First-principles data

With r2SCAN+rVV10, we obtain for La6GeAs3P2 (C2/m, monoclinic) an energy of formation of -1.6 eV per atom.
Calculations on hole carriers in CdMg5S6 (C2/m, monoclinic) with HSE06 with spin–orbit coupling yield a highest power factor over relaxation time (300 K) of 27 ×10¹⁰ W/(m K² s), a highest power factor over relaxation time (600 K) of 52 ×10¹⁰ W/(m K² s) and a highest power factor over relaxation time (900 K) of 72 ×10¹⁰ W/(m K² s).
Calculations on a V(Se) center in CuLa3GeSe7 (P63, hexagonal) (Wyckoff position 6c at (0.1, 0.58, 0.26), growth conditions giving the defect its lowest formation energy) with r2SCAN+rVV10 with HSE06 band edges (remark: further charges may be stable) yield a formation energy with Fermi level at valence band top (charge +2) of 0.16 eV, a formation energy with Fermi level at valence band top (charge +1) of 0.80 eV and a formation energy with Fermi level at valence band top (charge 0) of 1.06 eV.
With DFT-r2SCAN, we obtain for Ga3MgY2 (Fmmm, orthorhombic) a volume of 21 Å³ per atom.
With DFT-r2SCAN, we obtain for KV5S8 (Cm) (at 300 K) a median speed (heat carriers along the worst direction) of 2.0 km/s and a median lifetime (heat carriers along the worst direction) of 15 ps.
Calculations on a V(O)^{0} center in Sc3YO6 (Ia-3, cubic) (in the oxygen-rich limit) with DFT-r2SCAN yield a unrelaxed formation energy of 7.04 eV and a change of net moment of 0.0 μB.
With DFT-r2SCAN, we obtain for In2LaCa (I4/mmm, tetragonal) a field gradient Vzz (Ca) of -0.04 ×10²¹ V/m², a field gradient's asymmetry (Ca) of 0.00, a quadrupole coupling size (Ca) of 0.041 MHz, a highest NQR line (Ca) of 0.009 MHz, a field gradient Vzz (La) of -4.12 ×10²¹ V/m² and a field gradient's asymmetry (La) of 0.00.
With DFT-PBEsol, we obtain for Sn2ZnCrO6 (R3, rhombohedral) a density of 6.529 g/cm³, a mean distance to the nearest neighbour of 2.037 Å, a lattice constant a of 5.335 Å, a lattice constant c of 13.95 Å and a mean distance from the Cr site to its 6 nearest neighbours of 2.027 Å.
Calculations on R-3m GeSb2Te4(0001) with a Fd-3m MgCu2(111) overlayer with r2SCAN+rVV10 (remark: this method failed a lab check: work of separation) yield a work of separation of 1.10 J/m².
With evGW0@r2SCAN, we obtain for ordered Mg0.25Hg0.75S (R3m, rhombohedral) (under biaxial strain of +1.6% in the (0001) plane) a calculated smallest direct gap of 0.751 eV.
Calculations on SnCu2SbBi2 (Cm) (on the lattice of SnAu2SbBi2) with BEEF-vdW yield a density of states within about 0.2 eV of the Fermi level of 0.431 states/eV per atom.
With DFT-PBEsol, we obtain for LiErNiSn (F-43m) a density of states within about 0.2 eV of the Fermi level of 1.996 states/eV per atom, a mean Fermi velocity of 0.573 10⁵ m/s, a spin polarisation near the Fermi level of -88.84 % and a largest spin moment on one atom of 2.607 μB.